Computed values

Task: estimate the r2SCAN result for hexagonal Ti10Ga3As3 (space group P-62m).
Answer: calculated band gap 0.00 eV

Task: estimate the r2SCAN+rVV10 with HSE06 band edges result for Sm on Ag's site in K2AgSbS4 (space group Pnn2) (site 2a at 0 0 0.51, in the growth that favours it most) (remark: further charges may be stable).
Answer: formation energy with Fermi level at valence band top (charge +2) 1.02 eV, formation energy with Fermi level at valence band top (charge +1) 1.82 eV and formation energy with Fermi level at valence band top (charge 0) 2.68 eV

Q: What does WC give for Ni6PdCo (space group P4/mmm)?
A: The magnetic moment is 0.75 μB per atom.

Task: estimate the r2SCAN result for orthorhombic Sc4O4Se3 (space group Amm2).
Answer: density 4.75 g/cm³, energy above competing phases 49 meV/atom and cohesive energy 6.07 eV/atom

Task: estimate the PBEsol result for orthorhombic PtPdAgIn (space group Pmmm).
Answer: formation energy -0.36 eV per atom

Q: What does r2SCAN give for orthorhombic Cs2ZrO3 (space group Cmcm)?
A: The electronic permittivity by r2SCAN is 3.38.

Q: What does r2SCAN give for rhombohedral Ba3(BO3)2 (space group R-3c)?
A: The r2SCAN gap without the coupling is 4.93 eV.

Q: What does r2SCAN give for La4InGa3 (space group R-3m)?
A: The interband ε2 (3 eV) is 10 and the interband ε2 (5 eV) is 6.8.

Task: estimate the r2SCAN+rVV10 result for monoclinic KLi2(OH)3 (space group P21/m).
Answer: quadrupole coupling size (Li) 0.100 MHz and highest NQR line (Li) 0.057 MHz

Q: What does r2SCAN+U give for tetragonal KMnCl2F (space group P4/mmm)?
A: The formation energy is -2.28 eV per atom.

Task: estimate the PBEsol result for trigonal V2IrNi2Si4 (space group P3m1).
Answer: density of states within about 0.2 eV of the Fermi level 0.541 states/eV per atom, spin polarisation near the Fermi level 36.09 % and largest spin moment on one atom 0.621 μB

Task: estimate the r2SCAN result for orthorhombic K2Pd3S4 (space group Fddd).
Answer: strongest infrared line 294 cm-1, strongest infrared line's intensity 141 km/mol, total infrared intensity 787 km/mol and highest polar longitudinal frequency 315 cm-1

Task: estimate the r2SCAN+rVV10 result for P4/mmm CoPt(100) on P6/mmm ThNi2(10-10).
Answer: work of separation 4.98 J/m², shortest distance across 2.42 Å and contact potential 0.08 eV

Task: estimate the r2SCAN+rVV10 result for tetragonal CsRbCa2Bi2 (space group P4mm) (for T = 300 K).
Answer: median speed (heat carriers along the best direction) 1.2 km/s and median lifetime (heat carriers along the best direction) 12 ps

Task: estimate the r2SCAN result for Au3Ti on amorphous SiO2 (remark: a learned potential made the glass).
Answer: effective work function 4.30 eV, work function of the parted electrode 4.42 eV and unrelaxed work of separation 0.575 J/m²

Task: estimate the the study of a defect (r2SCAN, against HSE06's band edges, with one trapped carrier's self-interaction removed) result for the point defect H_i in triclinic TbCuW2O8 (space group P-1).
Answer: defect's formation energy in mid-gap, under the growth that favours it 0.93 eV

Task: estimate the r2SCAN result for tetragonal Zr2RuAg (space group P4/mmm).
Answer: colour CIELAB (L*) 76, colour CIELAB (a*) 2, colour CIELAB (b*) 6 and colour CIELAB (C*) 6

Q: What does r2SCAN give for SrRh2O4 (space group Pnma)?
A: The magnetic moment is 0.00 μB per atom.

Task: estimate the r2SCAN result for monoclinic YRuGe2 (space group P21/m).
Answer: reflectance (450 nm) 44 %, reflectance (550 nm) 45 %, reflectance (633 nm) 48 % and reflectance (650 nm) 49 %

Task: estimate the r2SCAN result for the O_As-Si_Al associate in cubic AlAs.
Answer: binding energy (positive if they attract) (O_As(+1) + Si_Al(+1) → O_As–Si_Al(+2)) -0.76 eV, binding energy (positive if they attract) (O_As(0) + Si_Al(+1) → O_As–Si_Al(+1)) 0.43 eV and binding energy (positive if they attract) (O_As(-1) + Si_Al(+1) → O_As–Si_Al(0)) 1.18 eV

Q: What does r2SCAN+rVV10 give for NbO(110) with a NbAs2(001) overlayer?
A: The work of separation is 2.54 J/m², the shortest distance across is 2.22 Å and the contact potential is 2.70 eV.

Task: estimate the r2SCAN + spin-orbit coupling result for electron carriers in cubic Ca6PtO8 (space group Fm-3m).
Answer: Seebeck coefficient at 300 K (doping 1e+18 per cm³) -561 μV/K, Seebeck coefficient at 300 K (doping 1e+19 per cm³) -364 μV/K, Seebeck coefficient at 300 K (doping 1e+20 per cm³) -178 μV/K and Seebeck coefficient at 300 K (doping 1e+21 per cm³) -51 μV/K

Q: What does r2SCAN give for trigonal KLiHfF6 (space group P-31c)?
A: The volume is 15.8 Å³ per atom.

Q: What does r2SCAN+rVV10 give for triclinic C14H26N2O12Zn (space group P-1)?
A: The nearest neighbours (H–O) is 0.98 Å, the nearest neighbours (H–C) is 1.08 Å, the nearest neighbours (C–O) is 1.26 Å, the nearest neighbours (C–C) is 1.33 Å, the nearest neighbours (N–C) is 1.34 Å and the nearest neighbours (Zn–O) is 2.08 Å.

Task: estimate the r2SCAN result for trigonal SrGeSeO6 (space group P312).
Answer: electrons per atom (filled shells, O 2p) 5.0 and band centre from the valence band top (filled shells, O 2p) -2.11 eV

Q: What does r2SCAN+U give for orthorhombic Ba4CaMo3O12 (space group Immm)?
A: The distance to the next valence band of its spin is 0.49 eV.

Q: What does BEEF-vdW give for orthorhombic Ta4GeSi7 (space group Pmm2)?
A: The density of states within about 0.4 eV of the Fermi level is 0.289 states/eV per atom.

Task: estimate the PBEsol result for trigonal VNb3C2N2 (space group P3m1).
Answer: elastic constant C33 793.9 GPa, elastic constant C44 129.2 GPa, Poisson's ratio (Hill average) 0.265, longitudinal speed of sound in a polycrystal 8.414 km/s, transverse speed of sound in a polycrystal 4.758 km/s and elastic Debye temperature 721.0 K

Q: What does r2SCAN+rVV10 give for KBaNpS4 (space group I4mm)?
A: The energy above hull is 112 meV/atom, the cohesive energy is 4.69 eV/atom, the density is 4.31 g/cm³ and the formation energy with spin-orbit coupling is -1.785 eV/atom.

Q: What does rVV10 give for trigonal MoVS3Te (space group P3m1)?
A: The lowest optical phonon at the zone centre (negative if imaginary) is 24.30 cm⁻¹.

Q: What does r2SCAN give for wülfingite (Zn(OH)2)?
A: The electron mass (along c) is 0.42 m_e, the electron mass (along b) is 0.43 m_e and the electron mass (along a) is 0.45 m_e.

Task: estimate the HSE06+D3(BJ) result for trigonal HfNbSe2Te2 (space group P-3m1).
Answer: lowest optical phonon at the zone centre (negative if imaginary) 36.96 cm⁻¹